Simulation summary

With the study of a defect in HSE06 (with r2SCAN+rVV10's lattice and size correction), we obtain for V on Ga's site in AgGaTeS (space group Cc) an acceptor transition level of the defect above the valence band maximum (HSE06) of 1.27 eV and a HSE06 ionization energy of the deepest defect level, measured from the nearer band edge of 0.39 eV. Calculations on a Te vacancy in monoclinic ordered Bi₂Te₂.₅S₀.₅ (space group No. 8) with the study of a defect in HSE06 (with r2SCAN+rVV10's lattice and size correction) yield an acceptor transition level of the defect above the valence band maximum (HSE06) of 0.64 eV, a depth of the deepest anion vacancy level from the nearest band edge (HSE06) of 0.21 eV and a donor ionisation energy EC − ED calculated with HSE06 of 0.21 eV. Calculations on interstitial H in Pb8Zr5Ti3O24 (space group Pm) with the study of a defect in HSE06 (in r2SCAN's lattice) yield an acceptor transition level of the defect above the valence band maximum (HSE06) of 3.08 eV, a HSE06 ionization energy of the deepest defect level, measured from the nearer band edge of 0.63 eV, an EC − ED of interstitial hydrogen (HSE06) of 0.63 eV and a formation energy of interstitial H⁺ at the valence band maximum (HSE06, relative to H₂ gas) of -1.51 eV.